With GGA-PBEsol, we obtain for Zr2CN (R-3m) a volume of the unit cell (hexagonal axes, 12 atoms) of 147.6 Å³.
With N12, we obtain for CdHg$_4$S$_2$Se$_4$Zn (Cm) a volume of the unit cell (Z = 2) of 642.3 Å³.
With GGA-PBEsol, we obtain for Ba$_2$CuPtZn$_6$ (R-3m) a volume of the unit cell (hexagonal axes) of 637.1 Å³ and a number of atoms in the cell of 30.
Calculations on ScOsB2 (Pnma) with r2SCAN meta-GGA yield a volume of the unit cell (16 atoms) of 180.2 Å³.
Calculations on GaRbSSe$_3$Zn$_2$ (C2/c) with r2SCAN meta-GGA yield a volume of the unit cell of 3284 Å³ and a number of formula units Z of 16.
Calculations on Al$_2$Co$_2$Si (P-3m1) with r2SCAN meta-GGA yield a volume of the unit cell of 63.33 Å³, a number of formula units Z of 1 and a volume per atom of 12.67 Å³.
Calculations on WMoSi4 (P4/mmm) with SevenNet-l3i5 (machine-learned potential) yield a volume of the unit cell of 81.86 Å³ and a number of formula units Z of 1.
With r²SCAN+D3, we obtain for H$_3$RbS$_2$ (Cmc2$_1$) a volume of the unit cell (Z = 4) of 476.2 Å³.
With r2SCAN meta-GGA, we obtain for GeSbScSe$_2$Te$_2$ (I-4m2) a volume of the unit cell of 392.8 Å³ and a number of atoms in the cell of 14.
Calculations on In$_9$Lu$_2$Sc (P-3m1) with GGA-PBE yield a volume of the unit cell (Z = 1) of 290.4 Å³ and a volume per atom of 24.20 Å³.
Calculations on MoGe2 (C2/m) with DFT-LDA yield a volume of the unit cell of 186.2 Å³, a number of atoms in the cell of 12 and a volume per atom of 15.52 Å³.
Calculations on umangite (Cu$_3$Se$_2$) with r2SCAN meta-GGA yield a volume of the unit cell of 173.0 Å³ and a number of atoms in the cell of 10.